| Compound | Symmetry | Case | Theory | ΔE_ads of undissociated N2 at the r²SCAN level [eV] |
|---|---|---|---|---|
| Ru2ZrAl | Fm-3m | (110) surface | DFT (r2SCAN) | -1.53 |
| Hf2Al3C4 | P63/mmc | (0001) surface | DFT (r2SCAN) | -0.25 |